DFT results

r²SCAN run on Sc3Pd12Zn (P4/mmm) finished: unit-cell volume (16 atoms) = 246.6 Å³
HSE06+D3(BJ) run on Sn3Se4Te2 (P-3m1, No. 164) finished: unit-cell volume (9 atoms) = 236.8 Å³
revPBE run on CaC2-type lutetium dicarbide finished: unit-cell volume = 78.72 Å³, number of formula units Z = 2
r²SCAN run on ZrTaRu2 (Fm-3m) finished: unit-cell volume (16 atoms) = 263.5 Å³
HISS run on W2AlInO8 (Cm, No. 8) finished: unit-cell volume = 255.9 Å³, number of atoms in the cell = 24
GGA-PBEsol run on CuSn2Bi (P2_1/m, No. 11) finished: unit-cell volume (Z = 2) = 183.9 Å³
HSE run on TiRuNiAl (F-43m, No. 216) finished: unit-cell volume = 209.9 Å³, number of atoms in the cell = 16, volume per atom = 13.12 Å³
MACE-MPA-0 (machine-learned potential) run on RhCu2Zn3 (P4/mmm) finished: unit-cell volume (6 atoms) = 79.82 Å³, volume per atom = 13.30 Å³
MACE-MPA-0 (machine-learned potential) run on Al (R-3m) finished: unit-cell volume (hexagonal axes) = 844.4 Å³, number of atoms in the cell = 36
PET-MAD-S 1.6+D3(BJ) (machine-learned potential) run on rock-salt potassium fluoride finished: unit-cell volume = 147.8 Å³, number of formula units Z = 4
r2SCAN+D3(BJ)-ATM run on TiNb7 (P4/mmm) finished: unit-cell volume = 141.7 Å³, number of formula units Z = 1
r²SCAN run on anti-Ruddlesden-Popper Na4OI2 finished: unit-cell volume (14 atoms) = 343.4 Å³
EAM (force field) run on Fe3Ni (Cmmm, No. 65) (remark: doubtful: it relaxed to a cell whose proportions differ from the given one's by over 8%) finished: unit-cell volume (8 atoms) = 93.29 Å³
r2SCAN0 run on NaAlGe (P4/nmm) finished: unit-cell volume (6 atoms) = 125.3 Å³
rev-vdW-DF2 run on aluminum thiophosphate (P222, No. 16) finished: unit-cell volume (12 atoms) = 298.1 Å³
GGA-PBEsol run on Ba2Pd2TeSeO12 (C2) finished: unit-cell volume = 526.7 Å³, number of formula units Z = 2, volume per atom = 14.63 Å³
r2SCAN+rVV10 run on Rb11O5I (C2/m) finished: unit-cell volume (Z = 2) = 986.7 Å³
r²SCAN run on Ga3Al2PSb4 (R3m, No. 160) finished: unit-cell volume (hexagonal axes) = 821.0 Å³, number of atoms in the cell = 30
r2SCAN+rVV10 run on iron monotelluride (I-4m2, No. 119) finished: unit-cell volume (4 atoms) = 110.2 Å³
GGA-PBEsol run on Co4Mn3Fe (Im-3m, No. 229) finished: unit-cell volume = 177.8 Å³, number of atoms in the cell = 16
SevenNet-l3i5 (machine-learned potential) run on AlSc2GaN4 (I4/mmm, No. 139) finished: unit-cell volume = 168.3 Å³, number of formula units Z = 2
MACE-MPA-0 (machine-learned potential) run on YGa2AlN4 (Pm, No. 6) finished: unit-cell volume (Z = 1) = 103.4 Å³, volume per atom = 12.93 Å³
r²SCAN run on Ge5C (P3m1, No. 156) finished: unit-cell volume = 115.3 Å³, number of formula units Z = 1, volume per atom = 19.22 Å³
PW91 run on CdZnSe2 (R3m, No. 160) finished: unit-cell volume (hexagonal axes) = 321.8 Å³, number of formula units Z = 3